Calculated properties

When TaNb<sub>2</sub>Ge<sub>6</sub> (C222) is calculated with r²SCAN, the absolute value of eQV_zz/h at the niobium nucleus is 12.9 MHz and the highest ν<sub>NQR</sub>(Nb) is 2.14 MHz.
When C<sub>9</sub>H<sub>6</sub>O<sub>3</sub>W (P2<sub>1</sub>/m) is calculated with r2SCAN+rVV10, the O 2p orbital occupancy per atom is 4.5 and the occupied O 2p band centre relative to the VBM is -5.82 eV.
We ran r2SCAN+rVV10 on TiSn<sub>2</sub>Se<sub>6</sub> (C2/m) and found that its hole effective mass along the b axis is 0.20 m₀, its hole effective mass at 23° from the c axis is 0.79 m₀ and its m*<sub>h</sub> (10° off [101]) is 1.7 m₀.
We ran r²SCAN on Y5BS4 (I4/m) and found that its CIELAB lightness is 60, its color coordinate a* is 12, its b* is 9 and its CIELAB chroma C* is 15.
When Pm-3m YbPd(110) on P-31m Ta2N(10-10) is calculated with r2SCAN+rVV10, the work of separation is 2.79 J m⁻², the closest atomic contact across the interface is 2.40 angstrom and the contact potential difference (CPD) is -0.945 eV.
When Hf<sub>2</sub>Al<sub>4</sub>C<sub>5</sub> (R-3m) is calculated with r²SCAN, the magnetization M is 0.0 μB per atom.
When TaPd<sub>6</sub>Au<sub>5</sub> (Cmmm) is calculated with r²SCAN, the R(450 nm) is 60 %, the R(550 nm) is 65 %, the R(633 nm) is 62 % and the R(650 nm) is 62 %.
We ran r2SCAN+rVV10 on Ba<sub>2</sub>ZrO<sub>4</sub>(001) [I4/mmm]/SrBi<sub>2</sub>O<sub>4</sub>(100) [C2/m] and found that its work of separation is 0.362 J m⁻², its closest atomic contact across the interface is 3.02 angstrom and its dipole potential step across the interface is -0.403 eV.
We ran r2SCAN+rVV10 on La3MgO (Pm-3m) and found that its ε<sub>1</sub> at 633 nm is -13 and its ε<sub>2</sub> at 633 nm is 21.
When Zr<sub>2</sub>Ni<sub>2</sub>Ga (P4/mbm) is calculated with r²SCAN, the absolute value of eQV_zz/h at the nickel nucleus is 25.7 MHz, the highest ν<sub>NQR</sub>(Ni) is 12.9 MHz, the electric field gradient (EFG) V<sub>zz</sub> at gallium nuclei is 6.34 ×10²¹ V/m², the η<sub>Q</sub>(Ga) is 0.00, the absolute value of eQV_zz/h at the gallium nucleus is 26.2 MHz and the highest ν<sub>NQR</sub>(Ga) is 13.1 MHz.
We ran r2SCAN+rVV10 on Pa-3 SrN2O6(100) on Fm-3m CaO(100) and found that its work of separation is 0.33 J m⁻², its closest atomic contact across the interface is 2.45 angstrom and its dipole potential step across the interface is 0.48 eV.
We ran r²SCAN on HfGaAl<sub>2</sub> (I4/mmm) and found that its Fermi-level density of states g(E<sub>F</sub>) in the presence of SOC is 0.27 per eV per atom.
We ran r²SCAN on NbVIr<sub>2</sub> (P4/mmm) and found that its bulk modulus B is 281 GPa.
We ran r²SCAN on Mg<sub>5</sub>Ag<sub>4</sub>Au (P4/mmm) and found that its unscreened plasma energy of the conduction electrons is 8.06 eV, its smallest principal value of unscreened ħω_p is 7.90 eV, its ħω of the lowest plasmon is 7.99 eV, its localised surface plasmon Q factor (−ε<sub>1</sub>/ε<sub>2</sub>) for 633 nm light is 0.86, its absorptance averaged over the solar spectrum in the opaque limit is 17 % and its light transmittance τ<sub>v</sub> of a 10 nm layer is 21 %.
We ran r2SCAN+U on CsRb<sub>2</sub>Mo<sub>3</sub>F<sub>12</sub> (R-3m) and found that its formation energy per atom is -2.9 eV atom⁻¹.
We ran HSE06 + spin-orbit coupling on p-type conduction in baryte (barium sulphate) (remark: The holes are so heavy that they may hop rather than move in bands, which the calculation assumes) and found that its thermoelectric power at 600 K and a carrier density of 1e+18 cm⁻³ is 862 μV/K, its thermoelectric power at 600 K and a carrier density of 1e+19 cm⁻³ is 664 μV/K, its thermoelectric power at 600 K and a carrier density of 1e+20 cm⁻³ is 466 μV/K and its thermoelectric power at 600 K and a carrier density of 1e+21 cm⁻³ is 270 μV/K.